SrMgAuSi2 [#119] | PET-OMat-S (machine-learned potential) | volume of the conventional unit cell (10 atoms): 207.5 Å³
Sr2Rh2GeSi [#99] | GGA-PBEsol | cell volume: 141.4 Å³ | number of formula units Z: 1
ordered Al0.5Ga0.5As [#8] | GGA-PBEsol | conventional cell volume (24 atoms): 547.3 Å³
ZrPdNiGa [#216] | GGA-PBEsol | volume of the unit cell (Z = 4): 240.5 Å³ | volume per atom: 15.03 Å³